Computed values

At the r2SCAN level, suolunite (Ca2Si2O5(OH)2·H2O) (at 300 kelvin) shows a lattice thermal conductivity within one 100 nm grain (a) of 1.5 W/(m K), a lattice thermal conductivity within one 100 nm grain (b) of 1.4 W/(m K) and a lattice thermal conductivity within one 100 nm grain (c) of 1.5 W/(m K). According to SevenNet-l3i5 (machine-learned potential), Al2LuLaO6 in P4/mmm has an energy of formation of -3.22 eV/atom.